Simulation summary

1. magnesium manganese chromium sulfide Mg2MnCr3S8 (R-3m), at 600 kelvin: r2SCAN (remark: metallic, and in good metals electrons carry most of the heat; the lattice part leaves out scattering by electrons, so may be too high) lattice thermal conductivity 4.2 W/(m K), isotopically pure lattice thermal conductivity 4.3 W/(m K), lattice thermal conductivity in 100 nm grains 2.8 W/(m K), lattice thermal diffusivity 2.0 mm²/s, isochoric heat capacity 2.11 MJ/(m³ K), heat capacity weighted anharmonic linewidth percent of frequency 2.5
2. strontium vanadium oxide SrVO3 (P21/m), at 600 kelvin: r²SCAN+U lattice thermal conductivity (a) 2.3 W/(m K), lattice thermal conductivity (b) 3.4 W/(m K), lattice thermal conductivity (c) 1.7 W/(m K)
3. MnMgGe2O6 (C2/c), at 300 kelvin: r²SCAN+U lattice thermal conductivity 8.1 W/(m K), isotopically pure lattice thermal conductivity 8.2 W/(m K), lattice thermal conductivity in 100 nm grains 5.0 W/(m K), lattice thermal diffusivity 3.0 mm²/s, isochoric heat capacity 2.68 MJ/(m³ K), heat capacity weighted anharmonic linewidth percent of frequency 1.6
4. iron diboride (FeB2) (Pnma), at 300 kelvin: r2SCAN lattice thermal conductivity 53 W/(m K), isotopically pure lattice thermal conductivity 56 W/(m K), lattice thermal conductivity in 100 nm grains 27 W/(m K), lattice thermal diffusivity 14 mm²/s, isochoric heat capacity 3.72 MJ/(m³ K), heat capacity weighted anharmonic linewidth percent of frequency 0.41
5. diindium pentatelluride(I), at 600 kelvin: r²SCAN+rVV10 lattice thermal conductivity (a) 1.4 W/(m K)
6. InCdPS (R3m), at 600 kelvin: r²SCAN+rVV10 lattice thermal conductivity 6.9 W/(m K), isotopically pure lattice thermal conductivity 6.9 W/(m K), lattice thermal conductivity in 100 nm grains 3.8 W/(m K), lattice thermal diffusivity 4.3 mm²/s, isochoric heat capacity 1.60 MJ/(m³ K), heat capacity weighted anharmonic linewidth percent of frequency 1.8
7. stannite-type silver zinc tin sulfide, at 300 kelvin: r2SCAN lattice thermal conductivity 1.3 W/(m K), isotopically pure lattice thermal conductivity 1.3 W/(m K), lattice thermal conductivity in 100 nm grains 1.1 W/(m K), lattice thermal diffusivity 0.80 mm²/s, isochoric heat capacity 1.67 MJ/(m³ K), heat capacity weighted anharmonic linewidth percent of frequency 4.0
8. Sn2Ca6NH (Fm-3m), at 300 kelvin: r2SCAN lattice thermal conductivity 3.8 W/(m K), isotopically pure lattice thermal conductivity 3.9 W/(m K), lattice thermal conductivity in 100 nm grains 2.9 W/(m K), lattice thermal diffusivity 2.5 mm²/s, isochoric heat capacity 1.53 MJ/(m³ K), heat capacity weighted anharmonic linewidth percent of frequency 2.1
9. silver manganese chromium sulfide AgMnCrS4 (Imma), at 300 kelvin: r2SCAN (remark: metallic, and in good metals electrons carry most of the heat; the lattice part leaves out scattering by electrons, so may be too high) lattice thermal conductivity 5.7 W/(m K), isotopically pure lattice thermal conductivity 5.7 W/(m K), lattice thermal conductivity in 100 nm grains 3.5 W/(m K), lattice thermal diffusivity 2.8 mm²/s, isochoric heat capacity 1.99 MJ/(m³ K), heat capacity weighted anharmonic linewidth percent of frequency 1.1
10. GaCrV3Se8 (R3m), at 600 K: r2SCAN lattice thermal conductivity 2.9 W/(m K), isotopically pure lattice thermal conductivity 2.9 W/(m K), lattice thermal conductivity in 100 nm grains 1.9 W/(m K), lattice thermal diffusivity 1.5 mm²/s, isochoric heat capacity 1.91 MJ/(m³ K), heat capacity weighted anharmonic linewidth percent of frequency 2.6
11. beta-iron tetraphosphide, at 300 kelvin: r2SCAN lattice thermal conductivity (a) 58 W/(m K), lattice thermal conductivity (b) 48 W/(m K), lattice thermal conductivity (c) 43 W/(m K)
12. BaTa2O6 (C2/m), at 600 K: r2SCAN lattice thermal conductivity 2.5 W/(m K), isotopically pure lattice thermal conductivity 2.6 W/(m K), lattice thermal conductivity in 100 nm grains 2.0 W/(m K), lattice thermal diffusivity 1.0 mm²/s, isochoric heat capacity 2.44 MJ/(m³ K), heat capacity weighted anharmonic linewidth percent of frequency 5.2
13. BaLiBO3 (P21/c), at 300 kelvin: r2SCAN lattice thermal conductivity 1.8 W/(m K), isotopically pure lattice thermal conductivity 1.8 W/(m K), lattice thermal conductivity in 100 nm grains 1.5 W/(m K), lattice thermal diffusivity 0.80 mm²/s, isochoric heat capacity 2.27 MJ/(m³ K)
14. gamma-triphosphorus pentanitride, at 600 kelvin: r2SCAN lattice thermal conductivity 34 W/(m K), isotopically pure lattice thermal conductivity 34 W/(m K), lattice thermal conductivity in 100 nm grains 23 W/(m K), lattice thermal diffusivity 9.5 mm²/s, isochoric heat capacity 3.55 MJ/(m³ K), heat capacity weighted anharmonic linewidth percent of frequency 1.2
15. calcium zirconium oxide Ca2ZrO4 (Pbam), at 300 kelvin: r2SCAN lattice thermal conductivity (a) 6.8 W/(m K), lattice thermal conductivity (b) 6.4 W/(m K), lattice thermal conductivity (c) 13 W/(m K)
16. rubidium vanadium bromide RbVBr3 (P63cm), at 300 kelvin: r²SCAN+U+rVV10 lattice thermal conductivity 0.62 W/(m K), isotopically pure lattice thermal conductivity 0.63 W/(m K), lattice thermal conductivity in 100 nm grains 0.60 W/(m K), lattice thermal diffusivity 0.46 mm²/s, isochoric heat capacity 1.35 MJ/(m³ K), heat capacity weighted anharmonic linewidth percent of frequency 7.9
17. InGeIrO6 (P-31c), at 300 kelvin: r2SCAN lattice thermal conductivity 13 W/(m K), isotopically pure lattice thermal conductivity 13 W/(m K), lattice thermal conductivity in 100 nm grains 7.1 W/(m K), lattice thermal diffusivity 4.6 mm²/s, isochoric heat capacity 2.74 MJ/(m³ K), heat capacity weighted anharmonic linewidth percent of frequency 1.2
18. IrGe4 (P3121), at 600 K: r2SCAN (remark: metallic, and in good metals electrons carry most of the heat; the lattice part leaves out scattering by electrons, so may be too high) lattice thermal conductivity 2.3 W/(m K), isotopically pure lattice thermal conductivity 2.3 W/(m K), lattice thermal conductivity in 100 nm grains 1.6 W/(m K), lattice thermal diffusivity 0.98 mm²/s, isochoric heat capacity 2.33 MJ/(m³ K), heat capacity weighted anharmonic linewidth percent of frequency 2.9
19. calcium ruthenium oxide CaRu2O6 (Pnma), at 300 kelvin: r2SCAN lattice thermal conductivity (a) 6.1 W/(m K), lattice thermal conductivity (b) 9.5 W/(m K), lattice thermal conductivity (c) 6.3 W/(m K)
20. inverse spinel cobalt gallate (Imma), at 600 kelvin: r²SCAN+U lattice thermal conductivity (a) 12 W/(m K), lattice thermal conductivity (b) 12 W/(m K), lattice thermal conductivity (c) 12 W/(m K)
21. MnSr2SbO6 (I4/m), at 300 kelvin: r²SCAN+U lattice thermal conductivity 4.4 W/(m K), isotopically pure lattice thermal conductivity 4.4 W/(m K), lattice thermal conductivity in 100 nm grains 3.3 W/(m K), lattice thermal diffusivity 1.7 mm²/s, isochoric heat capacity 2.66 MJ/(m³ K), heat capacity weighted anharmonic linewidth percent of frequency 3.0
22. Cu2Cr3TiS8 (R-3m), at 300 K: r2SCAN (remark: metallic, and in good metals electrons carry most of the heat; the lattice part leaves out scattering by electrons, so may be too high) lattice thermal conductivity (a) 9.9 W/(m K), lattice thermal conductivity (b) 9.9 W/(m K), lattice thermal conductivity (c) 8.4 W/(m K)
23. AlCuGeTe4 (I-4), at 300 kelvin: r²SCAN+rVV10 lattice thermal conductivity 5.4 W/(m K), isotopically pure lattice thermal conductivity 5.5 W/(m K), lattice thermal conductivity in 100 nm grains 3.0 W/(m K), lattice thermal diffusivity 4.0 mm²/s, isochoric heat capacity 1.35 MJ/(m³ K), heat capacity weighted anharmonic linewidth percent of frequency 1.4
24. KLuS2 (R-3m), at 600 K: r2SCAN lattice thermal conductivity 2.3 W/(m K), isotopically pure lattice thermal conductivity 2.3 W/(m K), lattice thermal conductivity in 100 nm grains 1.8 W/(m K), lattice thermal diffusivity 1.4 mm²/s, isochoric heat capacity 1.65 MJ/(m³ K), heat capacity weighted anharmonic linewidth percent of frequency 3.9